Computed values

Within DFT (PBE), hcp yttrium (P6_3/mmc, hexagonal) is found to have a unit cell volume of 65.61 Å³ and a number of atoms in the cell of 2. Within r2SCAN meta-GGA, Rh4Zn3Sn (P4/mmm, tetragonal) is found to have a unit cell volume (8 atoms) of 112.6 Å³ and a volume per atom of 14.08 Å³. Within r²SCAN+rVV10, BiRhSe (P2_13, cubic) is found to have a unit cell volume of 251.5 Å³ and a number of atoms in the cell of 12. Ba3Au2Ge2 (Immm, orthorhombic) was studied in r2SCAN meta-GGA, where its unit cell volume equals 444.9 Å³, its number of formula units Z equals 2 and its volume per atom equals 31.78 Å³. lithium barium fluoride (LiBaF3) (Pm-3m, cubic) was studied in PET-MAD-S 1.6 (machine-learned potential), where its unit cell volume (Z = 1) equals 63.15 Å³. Pb3Ga3SbSi2O14 (P321, trigonal) was studied in HSE06 hybrid DFT, where its unit cell volume (23 atoms) equals 310.5 Å³ and its volume per atom equals 13.50 Å³. Zr3Sn3N8 (R3, rhombohedral) was studied in MACE-MPA-0 (machine-learned potential), where its unit cell volume (hexagonal axes, Z = 3) equals 670.5 Å³. Within DFT (PBEsol), Ga2GeBi (I-42d) is found to have a unit cell volume (16 atoms) of 430.6 Å³ and a volume per atom of 26.91 Å³. Within MACE-MPA-0 (machine-learned potential), FeCo2 (P2_1/m, monoclinic) is found to have a unit cell volume (6 atoms) of 68.11 Å³ and a volume per atom of 11.35 Å³. Within SCAN, NbIr (P2/m) is found to have a unit cell volume of 93.18 Å³ and a number of formula units Z of 3. Ba4Ti3Se10 (I4/mmm, tetragonal) was studied in SevenNet-l3i5 (machine-learned potential), where its unit cell volume equals 943.1 Å³, its number of formula units Z equals 2 and its volume per atom equals 27.74 Å³. Hf3SnO8 (P-43m) was studied in SevenNet-l3i5 (machine-learned potential), where its unit cell volume (Z = 1) equals 135.5 Å³. Zn3Hg3SeTe5 (Pmm2, orthorhombic) was studied in Stillinger-Weber (force field), where its unit cell volume equals 359.5 Å³ and its number of formula units Z equals 1. La4Y2SnSiC2 (I4/mmm) was studied in vdW-DF3-opt1, where its unit cell volume equals 509.5 Å³ and its number of formula units Z equals 2. W2N (R-3m) was studied in PET-OMAD-S (machine-learned potential), where its unit cell volume (hexagonal axes) equals 106.8 Å³, its number of formula units Z equals 3 and its volume per atom equals 11.87 Å³. Within r2SCAN meta-GGA, SrPt2As2 (P2_1/c, monoclinic) is found to have a unit cell volume of 400.4 Å³ and a number of formula units Z of 4.